First-principles data

crystal  symmetry  case  functional  remark  result
Ag2ReCl7  C2/c  -  r²SCAN+rVV10  -  magnetic moment per atom 0.20 μB/atom
Pr3NbO4Cl6  P63/m  (10-10) surface, ending in Cl over Cl, from the bulk band edges  r²SCAN  4f levels left out  CBM depth below vacuum 5.11 eV
Ac2RuO6H  P21/c  -  r²SCAN  -  O–H nearest-neighbor distance 1.21 Å; Ru–O nearest-neighbor distance 1.96 Å; Ac–O nearest-neighbor distance 2.51 Å
magnesium orthosilicate  P-3m1  Ni-on-Mg substitution (site 2 of 2), 1 in 12  PBEsol+DMFT  -  largest lasting magnetic moment of any d shell in the paramagnetic regime 1.875 μB; largest unscreened (instantaneous) d-shell local moment 1.907 μB
Ac6MoO12  R-3  -  r²SCAN  -  calculated band-gap energy 2.65 eV
LaY3S4  Cmmm  -  r²SCAN  -  absorptive part of the interband relative permittivity at 3 eV 1.3; absorptive part of the interband relative permittivity at 5 eV 3.4
P2Te2O9  Cc  -  r²SCAN  -  average partial charge on phosphorus by Bader partitioning 3.88 e; average partial charge on tellurium by Bader partitioning 2.60 e; average partial charge on oxygen by Bader partitioning -1.44 e
ScTiVN3  P3m1  double counting: fixed, bands: r2scan, kelvin: 600  r²SCAN+DMFT at 600 K with a fixed double counting  -  relative DMFT spectral weight of the magnetic ions at the poorer gap edge (taken as 0 for no gap or a gap set by a wide band) 0.00 %
NaLi2AgSr2S4  Cm  -  BEEF-vdW  -  E_f -1.50 eV per atom
MgMnGe2O6  C2/c  -  r²SCAN+U  -  pressure derivative of the band gap -27.2 meV/GPa; calculated volume deformation potential of the band gap aV 3.19 eV; d(log moment)/d(log volume) 0.08; bulk modulus of elasticity 117 GPa
VCuSn4  P4/mcc  -  r²SCAN + spin-orbit coupling  -  local orbital moment on V for spin quantisation along the c axis -0.046 μB; local orbital moment on Cu for spin quantisation along the c axis 0.004 μB; V orbital moment for magnetization along the a axis -0.039 μB; Cu orbital moment for magnetization along the a axis 0.002 μB
Be2GeSiN4  I-4  -  r²SCAN  -  E_f -1.06 eV per atom